r²SCAN predicts that orthorhombic Zn2Sr in Imma has a Tc using a Morel–Anderson pseudopotential μ* of 0.10 of 1.3 K and a Tc using a Morel–Anderson pseudopotential μ* of 0.16 of 0.39 K.
r²SCAN predicts that hexagonal CuPt2Mg3La3 in P-62m has a Tc using a Morel–Anderson pseudopotential μ* of 0.10 of 1.1 K and a Tc using a Morel–Anderson pseudopotential μ* of 0.16 of 0.29 K.